Calculated properties

Q: What does r²SCAN+rVV10 give for C17H15NO2S (P-1)?
A: The nearest neighbours (H–N) is 1.03 Å, the nearest neighbours (C–H) is 1.08 Å, the nearest neighbours (C–O) is 1.24 Å, the nearest neighbours (C–C) is 1.34 Å and the nearest neighbours (C–S) is 1.76 Å.

Q: What does r²SCAN+rVV10 give for Bi2Sb3Sr8 (No. 65)?
A: The nearest neighbours (Sr–Sb) is 3.28 Å and the nearest neighbours (Sr–Bi) is 3.34 Å.

Task: estimate the r²SCAN+rVV10 result for RbGePo3 (P-1).
Answer: nearest neighbours (Ge–Po) 2.67 Å and nearest neighbours (Rb–Po) 3.72 Å

Q: What does r2SCAN give for Cu3Ni (No. 44)?
A: The nearest neighbours (Cu–Cu) is 2.50 Å and the nearest neighbours (Ni–Cu) is 2.50 Å.

Task: estimate the r2SCAN result for CsLiO3Sn (No. 11).
Answer: nearest neighbours (Li–O) 1.90 Å, nearest neighbours (Sn–O) 2.00 Å and nearest neighbours (Cs–O) 3.10 Å

Q: What does r2SCAN give for KAg2ZnF5 (Immm)?
A: The nearest neighbours (Zn–F) is 1.97 Å, the nearest neighbours (Ag–F) is 2.36 Å and the nearest neighbours (K–F) is 2.86 Å.

Q: What does r²SCAN+rVV10 give for La2AlSb4 (P-4m2)?
A: The nearest neighbours (Al–Sb) is 2.71 Å, the nearest neighbours (Sb–Sb) is 3.10 Å and the nearest neighbours (La–Sb) is 3.33 Å.

Q: What does r²SCAN+rVV10 give for Sr3ScAs3 (Cmce)?
A: The nearest neighbours (Sc–As) is 2.58 Å and the nearest neighbours (Sr–As) is 3.08 Å.

Task: estimate the r2SCAN result for AlMoTi2 (No. 123).
Answer: nearest neighbours (Ti–Mo) 2.70 Å and nearest neighbours (Ti–Al) 2.81 Å

Task: estimate the r2SCAN result for Nb5Ta4Ti2 (No. 2).
Answer: nearest neighbours (Nb–Nb) 2.82 Å, nearest neighbours (Ta–Nb) 2.82 Å, nearest neighbours (Ta–Ta) 2.82 Å and nearest neighbours (Ti–Nb) 2.83 Å

Task: estimate the r2SCAN result for BaO7Rb2Ta2 (No. 139).
Answer: nearest neighbours (Ta–O) 1.84 Å, nearest neighbours (Ba–O) 2.84 Å and nearest neighbours (Rb–O) 2.88 Å

Task: estimate the r2SCAN result for Ca3Ni2 (R-3).
Answer: nearest neighbours (Ni–Ni) 2.33 Å and nearest neighbours (Ca–Ni) 2.84 Å